* ScGa3N4 [Cm, No. 8]: DFT-r2SCAN high-frequency relative permittivity 5.77, ε_ionic 5.23, index of refraction (n) 2.40, birefringence Δn 0.032, reflectivity below the band gap 0.170, electronic part of the polarisability (αel) 14.2 Å³ per formula unit
* ZnTeO3 [Pbca]: DFT-HSE06 high-frequency relative permittivity 3.76, index of refraction (n) 1.94, birefringence Δn 0.180, reflectivity below the band gap 0.102, electronic part of the polarisability (αel) 8.24 Å³ per formula unit
* Ba3CaGe2O8 [P-3m1]: DFT-HSE06 high-frequency relative permittivity 3.28, index of refraction (n) 1.81, birefringence Δn 0.070, reflectivity below the band gap 0.083, electronic part of the polarisability (αel) 23.3 Å³ per formula unit
* Tl2Mn(H2P2O7)2·2H2O [P-1]: r2SCAN+U and HSE06 high-frequency relative permittivity 2.55, ε_ionic 5.63, index of refraction (n) 1.60, birefringence Δn 0.039, reflectivity below the band gap 0.053, electronic part of the polarisability (αel) 30.9 Å³ per formula unit